Computed values

crystal	space group	theory	remark	result
L12 Ni3Fe	Pm-3m	LDA	-	net magnetic moment per formula unit 4.66 μB
monoclinic Ca2V3O8	C2/m	N12	-	magnetic moment 3.00 μB/formula unit
tetragonal Fe2Ni9As	P4/mmm	MGGAC	another spin order may be lower	total magnetic moment 11.98 μB per formula unit
tetragonal Tl2FeCl5	P4/mmm	r2SCAN+U+rVV10	-	magnetic moment 0.00 μB/formula unit
rhombohedral Cr2S3	R-3	r²SCAN	not the ground state	net moment 6.0 μB per formula unit
tetragonal Rb2NiCl5	I4mm	r²SCAN	-	net magnetic moment per formula unit 1.00 μB
tetragonal CaTl3F	P4/nmm	r2SCAN+rVV10	-	magnetic moment per formula unit 0.00 μB
Ge2SiO6	P312	r2SCAN+rVV10	-	magnetic moment 0.00 μB/formula unit
Ti2BS	R-3m	r²SCAN	-	magnetic moment per formula unit 0.00 μB
tetragonal LuHf2O4(AsO4)	I-42m	r²SCAN	-	net magnetic moment 0.00 μB/formula unit
tetragonal GdMnRuGe2	I-4m2	PBEsol	not the ground state	total magnetic moment 9.68 μB per formula unit
cubic Li2LaCd	Fm-3m	r²SCAN	-	total spin moment 0.00 μB per formula unit